Task: estimate the r2SCAN+U result for Rb<sub>2</sub>TlV<sub>2</sub>F<sub>7</sub> in #139.
Answer: m<sub>e</sub>* 0.71 m₀

Task: estimate the DFT-LDA result for SnZnSe<sub>2</sub> in #160 (remark: doubtful).
Answer: m<sub>e</sub>* 0.19 m₀